- CaRhSi [P4/nmm, #129]: PBEsol+DMFT maximum dynamically screened moment of a d shell in the paramagnetic state 0.033 μB, max. instantaneous d moment 1.138 μB, quasiparticle mass enhancement factor m*/m_b 1.025
- L12 TaRh₃: PBEsol+DMFT maximum dynamically screened moment of a d shell in the paramagnetic state 0.065 μB, max. instantaneous d moment 1.263 μB, quasiparticle mass enhancement factor m*/m_b 1.130
- sulvanite-type copper vanadium telluride: PBEsol+DMFT maximum dynamically screened moment of a d shell in the paramagnetic state 0.079 μB, max. instantaneous d moment 1.889 μB
- CdTi₄SnC₂ [P6̄m2, #187]: PBEsol+DMFT maximum dynamically screened moment of a d shell in the paramagnetic state 0.075 μB, max. instantaneous d moment 1.582 μB, quasiparticle mass enhancement factor m*/m_b 1.121
- L12 Co₃Pd, (111) face, 8.3 Å film: PBEsol+DMFT maximum dynamically screened moment of a d shell in the paramagnetic state 1.598 μB, max. instantaneous d moment 1.874 μB, quasiparticle mass enhancement factor m*/m_b 4.924
- L10 VIr [P4/mmm, #123]: PBEsol+DMFT maximum dynamically screened moment of a d shell in the paramagnetic state 0.319 μB, max. instantaneous d moment 1.866 μB, quasiparticle mass enhancement factor m*/m_b 1.272
- Co₄Pt₃Ni [Immm, #71], (010) face, 5.6 Å film: PBEsol+DMFT maximum dynamically screened moment of a d shell in the paramagnetic state 1.712 μB, max. instantaneous d moment 1.934 μB
- YPtNi [P31m, #157], Co at the Ni position (Co_Ni) (next to 6 Pt and 3 Y), 1 in 9: PBEsol+DMFT maximum dynamically screened moment of a d shell in the paramagnetic state 0.640 μB, max. instantaneous d moment 1.524 μB
- ZrNiCdAl [P-6m2]: PBEsol+DMFT maximum dynamically screened moment of a d shell in the paramagnetic state 0.046 μB, max. instantaneous d moment 0.992 μB, quasiparticle mass enhancement factor m*/m_b 1.103
- Cr₃WTi₂C₆ [C2/m, #12], -4.5% uniaxial strain along [010]: PBEsol+DMFT maximum dynamically screened moment of a d shell in the paramagnetic state 0.916 μB, max. instantaneous d moment 2.084 μB, quasiparticle mass enhancement factor m*/m_b 1.811
- LiPtNiGa [F4̄3m, #216]: PBEsol+DMFT maximum dynamically screened moment of a d shell in the paramagnetic state 0.111 μB, max. instantaneous d moment 0.965 μB, quasiparticle mass enhancement factor m*/m_b 1.306
- Mn₂FeGaN [P4/mmm, #123]: PBEsol+DMFT maximum dynamically screened moment of a d shell in the paramagnetic state 1.362 μB, max. instantaneous d moment 2.347 μB
- CaMn₂O₅ [Pmmn, #59], +1% uniaxial strain along [001]: PBEsol+DMFT maximum dynamically screened moment of a d shell in the paramagnetic state 2.882 μB, max. instantaneous d moment 3.095 μB